Simulation summary

Ge7Sn3 (space group Imm2) was studied in PET-MAD-S 1.6 (machine-learned potential), where its unit cell volume equals 532.1 Å³ and its number of formula units Z equals 2. Within DFT (PBEsol), KNa2P (space group R3m) is found to have a unit cell volume (hexagonal axes) of 356.0 Å³ and a number of atoms in the cell of 12. Within DFT (PBEsol), Sr2AlTaO6 (space group I4/m) is found to have a unit cell volume (20 atoms) of 234.5 Å³. Li (space group Fm-3m) was studied in DFT (PBEsol), where its unit cell volume equals 80.13 Å³, its number of atoms in the cell equals 4 and its volume per atom equals 20.03 Å³.